Simulation summary

Q: What does a learned potential, harmonic, on a structure that the potential relaxed and DFT didn't give for trigonal K<sub>4</sub>(SeS)(CO<sub>3</sub>) (P3m1)?
A: The MLIP ratio of the top to the bottom of the first phonon gap (1 if gapless) is 1.51, the zero-point energy from a machine-learned potential is 59.6 meV atom⁻¹ and the vibrational entropy at 298 K from a machine-learning potential is 320 J/(mol K).

Task: estimate the PET-OMat, harmonic, on a structure that the potential relaxed and DFT didn't result for orthorhombic Y<sub>2</sub>CoSnO<sub>6</sub> (Pmc2<sub>1</sub>).
Answer: MLIP ratio of the top to the bottom of the first phonon gap (1 if gapless) 1, zero-point energy from a machine-learned potential 57.6 meV atom⁻¹ and vibrational entropy at 298 K from a machine-learning potential 213 J/(mol K)